formula & symmetry & theory & lowest optical-branch frequency at the BZ center (negative for an imaginary mode) [cm⁻¹] \\
\hline
Hf₂MoPt & P4/mmm & PET-MAD-S 1.6 (machine-learned potential) & 78.36 \\